Simulation summary

compound; space group; functional; energy offset between the first and second valence bands [eV]
Ba₂HgAsP; Cmc2₁, #36; r2SCAN+rVV10; 0.14
Na2LaAcTe4; P2/m; r2SCAN+rVV10; 0.02
Pr₂(C₂O₄)(HPO₃)₂·4H₂O; P-1, #2; r²SCAN; 0.06
Sr₂YAgS₄; P2/m, #10; r²SCAN; 0.34